LaCuOI2 (space group #129) by r2SCAN+D4 → volume of the conventional unit cell (Z = 2) 268.1 Å³
ScTe2 (space group #12) by GGA-PBEsol → volume of the conventional unit cell (12 atoms) 311.8 Å³
VSn2S2Se4 (space group Cm) by PBE+D3(BJ) → volume of the conventional unit cell (Z = 2) 404.3 Å³
Mo2SeS3 (space group P63/mmc) by r2SCAN+rVV10 → volume of the conventional unit cell (24 atoms) 449.5 Å³
GaAl3O6 (space group #146) by r2SCAN+rVV10 → volume of the conventional unit cell (hexagonal axes, 30 atoms) 261.9 Å³
gallium(III) arsenide by GGA-PBE → volume of the conventional unit cell 190.8 Å³, number of atoms in the cell 8
C49 titanium disilicide by GGA-PBEsol → volume of the conventional unit cell (Z = 4) 167.0 Å³
Y3Rh2Ag (space group P4/mmm) by MACE-MPA-0 (machine-learned potential) → volume of the conventional unit cell 130.6 Å³, number of atoms in the cell 6